According to DFT-r2SCAN, Fe4Ni5 [I4/mmm] has a volume of the unit cell (Z = 2) of 201.2 Å³.
According to DFT-r2SCAN, Pd6Ag3Sn [P2/m] has a volume of the unit cell (Z = 1) of 160.1 Å³.
According to DFT-PBEsol, η-TiNi3 [P63/mmc] has a volume of the unit cell of 180.1 Å³ and a number of formula units Z of 4.
At the DFT-PBE level, Pb3SnTe3S [P4/mmm] shows a volume of the unit cell (8 atoms) of 265.1 Å³.
According to DFT-r2SCAN, SbNOF6 [R3] has a volume of the unit cell (hexagonal axes) of 377.7 Å³, a number of formula units Z of 3 and a volume per atom of 13.99 Å³.
According to WC, BaSrMg4 [F-43m] has a volume of the unit cell of 755.5 Å³ and a number of formula units Z of 4.
At the DFT-PBEsol level, HfTi3CrC5 [R3m] shows a volume of the unit cell (hexagonal axes, 30 atoms) of 299.6 Å³.
According to DFT-PBEsol, TiNi2Al5 [I4/mmm] has a volume of the unit cell (Z = 2) of 217.9 Å³.